First-principles data

crystal  symmetry  case  method  remark  result
BaBePH  P3m1  -  DFT-r2SCAN  -  conduction-band density-of-states effective mass 2.2 m_0; conduction band effective density of states Nc at room temperature 8e+19 cm⁻³; CB1–CB2 separation 2.22 eV; mh 1.2 m_0; DOS effective mass m*_DOS (holes) 1.9 m_0; effective valence band density of states (300 K) 6.6e+19 cm⁻³
CaCu5-type Fe5Y (10-10)  -  terminated by Fe over 2 Fe  DFT-r2SCAN  -  work function φ 4.1 eV
N6H15Ta2Cl7  Cmcm, orthorhombic  -  r2SCAN+rVV10  -  energy above the ground-state hull 95 meV per atom; E_coh 3.80 eV/atom; ρ 2.95 g/cm³; formation enthalpy with spin-orbit coupling -0.807 eV/atom
Cu7Zn4Ga  P-1  -  DFT-r2SCAN  -  density of states at the Fermi level 0.26 per eV per atom
MoP2  Cmc21  electrons  r2SCAN + SOC  The undoped crystal's own electrons and holes change the coefficient by 10 μV/K or more up to 10²¹ per cm³ at 300 K, up to 10²¹ at 600 K and up to 10²¹ at 900 K, and the second set's often at heavier doping and lower temperature too. Those values, of which some even have their sign reversed, hang on the overlap, and on giving electrons and holes the same relaxation time. r2SCAN can close a real gap. HSE06 gives these bands no gap  thermopower at room temperature for a doping level of 1e+18 cm⁻³ 1 μV/K; thermopower at room temperature for a doping level of 1e+19 cm⁻³ 1 μV/K; thermopower at room temperature for a doping level of 1e+20 cm⁻³ 1 μV/K; thermopower at room temperature for a doping level of 1e+21 cm⁻³ -1 μV/K
Li2CaZrF8  I-4  -  DFT-r2SCAN  -  avg. Bader vol. (Li) 3.1 Å3; avg. Bader vol. (Ca) 11.0 Å3; avg. Bader vol. (Zr) 9.3 Å3; avg. Bader vol. (F) 13.8 Å3
In2Ba3O5Cl2  I4/mmm, tetragonal  -  r2SCAN+rVV10  or more  hole effective mass in the heaviest direction 50 m_0
Tl2Na2P2S6  C2/m, monoclinic  -  r2SCAN+rVV10  -  bulk-to-shear modulus ratio 2.76; compressional wave velocity 3.13 km s⁻¹; vt 1.55 km s⁻¹; vm 1.74 km s⁻¹; T_Debye 177 K; minimal lattice thermal conductivity (k_min) 0.40 W/(m·K)
UNiNaSe3  Cmcm, orthorhombic  -  DFT-r2SCAN  -  band center ε_4p − EF of occupied Se states -3.22 eV
BiCa2Ba2SbSe  I4mm, tetragonal  -  r2SCAN+rVV10 and r2SCAN  -  piezoelectric stress coefficient e33 maximized over crystal orientation 0.09 C/m²; maximum longitudinal piezoelectric coefficient d33* 1.3 pC/N; maximum shear piezoelectric charge constant 2.7 pC/N; magnitude of the hydrostatic piezoelectric coefficient dh 0.5 pC/N; max. longitudinal piezo voltage constant g 7.6 mV m/N; max. thickness-mode k² 0.1 %
K3SbS4  Cmc21  -  DFT-r2SCAN  -  rms displacement of S along one axis at 0 K 6.2 pm; rms displacement of S along one axis at room temperature 15.0 pm; rms displacement of K along one axis at 0 K 7.0 pm; rms displacement of K along one axis at room temperature 18.6 pm; rms displacement of Sb along one axis at 0 K 4.1 pm; rms displacement of Sb along one axis at room temperature 12.7 pm
IrNiP6 (010)  C2/m, monoclinic  -  DFT-r2SCAN  -  work function φ 5.2 eV
neodymium monosilicate  P21/c, monoclinic  -  r2SCAN shifted to the HSE06 gap  -  n(589 nm) at 24° from the a axis 1.86; nb(589 nm) 1.87; index of refraction at 589 nm for light polarized 42° from the c-axis 1.90
RuLiSrBaO6  F-43m, cubic  -  DFT-r2SCAN  -  volume per atom 12 Å³ per atom
AlPd9Ti2  P4/mmm, tetragonal  -  DFT-r2SCAN  -  electric field gradient (EFG) Vzz at titanium nuclei 0.12 ×10²¹ V/m²; EFG asymmetry parameter η at the Ti site 0.00; absolute value of eQV_zz/h at the titanium nucleus 0.718 MHz; position of the highest-frequency peak in the titanium NQR spectrum 0.154 MHz; electric field gradient (EFG) Vzz at aluminum nuclei 0.05 ×10²¹ V/m²; EFG asymmetry parameter η at the Al site 0.00
TiLaAsO2  Cmcm, orthorhombic  -  HSE06 + SOC  -  intrinsic S at room temperature (DOS scattering model) -23 μV/K; intrinsic S at T = 600 K (DOS scattering model) 27 μV/K; intrinsic S at T = 900 K (DOS scattering model) 49 μV/K